{"compound": "α-manganese molybdate", "method": "r²SCAN+U", "remark": "in its own antiferromagnetic order", "M_tot per f.u. [Bohr magnetons]": 0.00}